[DFT-r2SCAN] Sr2InIrO6 (Fm-3m): mean field temperature = 191 K, Curie Weiss temperature = 191 K, magnon bandwidth = 100 meV
[r²SCAN+rVV10] VSbSe3 (Pnma): mean field temperature = 1240 K, Curie Weiss temperature = 1240 K, magnon bandwidth = 553 meV
[DFT-r2SCAN] FePtAl2 (No. 123): mean field temperature = 611 K, Curie Weiss temperature = 611 K, magnon bandwidth = 295 meV
[DFT-r2SCAN] Ti2VIr (No. 131): mean field temperature = 143 K, Curie Weiss temperature = 121 K, magnon bandwidth = 411 meV
[r²SCAN+U+rVV10] CsKNiI4 (P21/m): mean field temperature = 27 K, Curie Weiss temperature = -26 K, magnon bandwidth = 6.9 meV, fastest magnon speed = 7.8 km/s
[r²SCAN+U+rVV10] BaPb2MnCl8 (No. 10): mean field temperature = 2.5 K, Curie Weiss temperature = -3.8 K, magnon bandwidth = 0.32 meV
[r²SCAN+U+rVV10] In2VCl2F2 (C2/m): mean field temperature = 119 K, Curie Weiss temperature = -122 K, magnon bandwidth = 20 meV, fastest magnon speed = 11 km/s
[DFT-r2SCAN] V8Fe (No. 139): mean field temperature = 465 K, Curie Weiss temperature = -667 K, magnon bandwidth = 498 meV
[DFT-r2SCAN] MgZrTi (No. 63) (remark: The state that began with all its spins parallel has lost its moments, and lies 5.9 meV per spin above this order in r2SCAN, which is far less than parallel spins do in the model. So its spins don't follow the model, and none of these values can be relied on): mean field temperature = 292 K, Curie Weiss temperature = -315 K
[r²SCAN+rVV10] C10H14MnN8O2 (No. 2): mean field temperature = 7.8 K, Curie Weiss temperature = -8.0 K, magnon bandwidth = 0.81 meV, fastest magnon speed = 0.91 km/s, slowest magnon speed = 0.05 km/s
[DFT-r2SCAN] LaMnInTe3 (No. 62): mean field temperature = 175 K, Curie Weiss temperature = -239 K, magnon bandwidth = 20 meV
[r²SCAN+U+rVV10] Mn(AsF6)2 (No. 2): mean field temperature = 5.3 K, Curie Weiss temperature = -8.7 K